{"formula": "Sc2CuGa3", "sg": "P3m1", "xc": "PET-OMAD-S (machine-learned potential)", "volume of the conventional unit cell (6 atoms) [Å³]": 100.3}
{"formula": "Zr3IrCoNiAl3", "sg": "P-6", "xc": "WC", "volume of the conventional unit cell [Å³]": 143.9, "number of atoms in the cell": 9, "volume per atom [Å³]": 15.98}
{"formula": "NbWO4", "sg": "Pm", "xc": "r2SCAN+D3(BJ)", "volume of the conventional unit cell [Å³]": 70.99, "number of formula units Z": 1}
{"formula": "Pb2SnNb3O9", "sg": "Cmmm", "xc": "MACE-MPA-0 (machine-learned potential)", "volume of the conventional unit cell (30 atoms) [Å³]": 418.2, "volume per atom [Å³]": 13.94}
{"formula": "Ca2GaSn", "sg": "Amm2", "xc": "DFT (r2SCAN)", "volume of the conventional unit cell (Z = 2) [Å³]": 226.7}
{"formula": "Rb2GeSe3", "sg": "C2/m", "xc": "HSEsol", "volume of the conventional unit cell (Z = 4) [Å³]": 813.8, "volume per atom [Å³]": 33.91}
{"formula": "CsCrSe2", "sg": "R-3m", "xc": "PET-OMat-S (machine-learned potential)", "volume of the conventional unit cell (hexagonal axes, Z = 3) [Å³]": 322.2}
{"formula": "GaB7N8", "sg": "P3m1", "xc": "DFT (r2SCAN)", "volume of the conventional unit cell [Å³]": 104.8, "number of formula units Z": 1}
{"formula": "Ti3Ag5", "sg": "Amm2", "xc": "DFT (PBEsol)", "volume of the conventional unit cell [Å³]": 264.7, "number of atoms in the cell": 16}
{"formula": "BaFeTeO6", "sg": "P312", "xc": "SevenNet-l3i5 (machine-learned potential)", "volume of the conventional unit cell (Z = 1) [Å³]": 140.7, "volume per atom [Å³]": 15.63}
{"formula": "Co2Cu7", "sg": "P-31m", "xc": "hybrid DFT (HSE06)", "volume of the conventional unit cell [Å³]": 109.8, "number of formula units Z": 1}
{"formula": "NbMo2SiC4", "sg": "P3m1", "xc": "TM", "volume of the conventional unit cell [Å³]": 96.98, "number of formula units Z": 1, "volume per atom [Å³]": 12.12}
{"formula": "ordered Hf0.5Zr0.5V5", "sg": "C2/m", "xc": "MACE-MPA-0 (machine-learned potential)", "volume of the conventional unit cell [Å³]": 359.6, "number of atoms in the cell": 24, "volume per atom [Å³]": 14.99}
{"formula": "Cd2PCl", "sg": "P3m1", "xc": "DFT (PBEsol)", "volume of the conventional unit cell (4 atoms) [Å³]": 108.8, "volume per atom [Å³]": 27.20}
{"formula": "Ca2MgMn2P2O2", "sg": "I4/mmm", "xc": "DFT (r2SCAN)", "volume of the conventional unit cell [Å³]": 276.5, "number of formula units Z": 2, "volume per atom [Å³]": 15.36}
{"formula": "Ce2S2Te", "sg": "P-3m1", "xc": "DFT (PBE)", "volume of the conventional unit cell (5 atoms) [Å³]": 143.8, "volume per atom [Å³]": 28.76}